r2SCAN gives ordered Mg1.5Hg0.5PbS3 (No. 156) a formation energy per atom of -0.99 eV per atom.

r2SCAN gives IrAl4Ge (I41/amd) a formation energy per atom of -0.52 eV per atom.

r2SCAN gives GeLaV (No. 129) a formation energy per atom of -0.56 eV per atom.

PET-OMAD-S (machine-learned potential) predicts that In2BiSbS6 (Pmn21) has a formation energy per atom of -0.48 eV per atom.

LDA predicts that MoNb2Ta4W5 (No. 107) (remark: doubtful: it includes the strain energy of another functional's geometry) has a formation energy per atom of -0.09 eV per atom.

r²SCAN+SOC gives ordered Ga0.25Al0.75As0.25P0.75 (No. 156) a formation energy per atom of -0.66 eV per atom.

HSE06 predicts that AsCo4P3Te4 (No. 8) (remark: doubtful: it includes the strain energy of another functional's geometry) has a formation energy per atom of -0.27 eV per atom.

r²SCAN+U+rVV10 predicts that MoO3Y (No. 62) has a formation energy per atom of -2.98 eV per atom.